First-principles data

crystal & space group & case & method & result \\
\hline
NiRh$_{2}$ & Immm, No. 71 & (110) surface & r2SCAN meta-GGA & H adsorption energy (r2SCAN) -0.60 eV; O adsorption energy (r2SCAN) 0.23 eV; E$_{ads}$(H) − E$_{ads}$(O) (r2SCAN) -0.83 eV \\
ZrCoH3 & Cmcm & (010) surface, slab: large & r2SCAN meta-GGA & H adsorption energy (r2SCAN) 0.02 eV \\